Within PBEsol, with HSE06's band energies, Be2GeSiP4 (space group I-4) is found to have an n-type weighted mobility μn(md*/m0)^(3/2) of 180 cm²/Vs and an electron mobility along the c axis of 680 cm²/Vs.